Compound; Space group; Functional; Free-carrier plasma energy without interband screening [eV]; Minimum unscreened plasma energy over polarizations [eV]; Lowest plasmon energy [eV]; Localised surface plasmon Q factor (−ε1/ε2) for 633 nm light; Solar-weighted absorptance of an optically thick sample [%]; Daylight transmittance of a 10 nm film [%]
La2Ag4Zn5; Fmmm, no. 69; r2SCAN meta-GGA; 3.82; 3.30; 11.34; 0.37; 37; 28